Computed values

| Compound | Symmetry | Functional | Remark | Result |
|---|---|---|---|---|
| BaMnPSb | I4/mmm | DFT-PBE | - | total spin moment per formula unit 0.00 μB |
| TiW₃CN₃ | P3m1 | LAK | another spin order may be lower | total magnetic moment per formula unit 0.86 μ_B |